First-principles data

According to DFT (r2SCAN), spinel In2MgO4 has a C11 of 214 GPa, a C12 of 115 GPa and a C44 of 78.1 GPa.
At the DFT (r2SCAN) level, monoclinic CoFe7 in P2/m shows a C11 of 298 GPa, a C12 of 115 GPa, a C13 of 119 GPa, a C22 of 303 GPa, a C23 of 138 GPa and a C33 of 304 GPa.
According to DFT (r2SCAN), orthorhombic Ni2CoB in Cmcm has a C11 of 268 GPa, a C12 of 213 GPa, a C13 of 196 GPa, a C22 of 346 GPa, a C23 of 162 GPa and a C33 of 347 GPa.
At the r2SCAN+rVV10 level, orthorhombic SrRbBr2Cl in Cmcm shows a C11 of 37.6 GPa, a C12 of 15.8 GPa, a C13 of 12.1 GPa, a C22 of 24.6 GPa, a C23 of 18.0 GPa and a C33 of 43.7 GPa.
At the DFT (r2SCAN) level, orthorhombic IrSrO4 in Cmc2_1 shows a C44 of 14.3 GPa, a C55 of 90.5 GPa and a C66 of 45.1 GPa.
According to DFT (r2SCAN), trigonal GaInLa in P3m1 has a C11 of 138 GPa, a C12 of 36.9 GPa, a C13 of 33.1 GPa, a C33 of 80.9 GPa, a C44 of 46.5 GPa and a C14 of -10.2 GPa.
According to DFT (r2SCAN), CeNiGe in P63/mmc has a C11 of 171 GPa, a C12 of 108 GPa, a C13 of 60.9 GPa, a C33 of 111 GPa and a C44 of 44.6 GPa.
At the DFT (r2SCAN) level, NiAs-type NiTe shows a C11 of 115 GPa, a C12 of 38.4 GPa, a C13 of 21.5 GPa, a C33 of 96.0 GPa and a C44 of 28.1 GPa.
At the DFT (r2SCAN) level, Ca4LaMg5 in P4/mmm shows a C11 of 35.7 GPa, a C12 of 24.2 GPa, a C13 of 22.9 GPa, a C33 of 37.2 GPa, a C44 of 28.3 GPa and a C66 of 29.1 GPa.
At the DFT (r2SCAN) level, Ba2Zr2O5 in Imma shows a C44 of 77.2 GPa, a C55 of 68.8 GPa and a C66 of 79.4 GPa.
At the r2SCAN+U level, MgFeV(P2O7)2 in P1 shows a C45 of -8.0 GPa, a C46 of 0.4 GPa and a C56 of 2.8 GPa.
At the r2SCAN+U level, monoclinic V2Ti3O9 in C2/c shows a C11 of 378 GPa, a C12 of 150 GPa, a C13 of 142 GPa, a C22 of 378 GPa, a C23 of 150 GPa and a C33 of 338 GPa.